DFT results

rhombohedral Ta2MnCo3 (space group R-3m) | r²SCAN | principal component of the electric field gradient at the tantalum site -0.41 ×10²¹ V/m² | Ta quadrupolar asymmetry parameter η_Q 0.00 | Ta NQCC (absolute value) 31.4 MHz | highest ν_NQR(Ta) 6.74 MHz | principal component of the electric field gradient at the manganese site -1.74 ×10²¹ V/m² | Mn quadrupolar asymmetry parameter η_Q 0.00
orthorhombic Mg8NiIn2 (space group Immm) | r²SCAN | real part of the relative permittivity at 633 nm -21 | ε″(633 nm) 36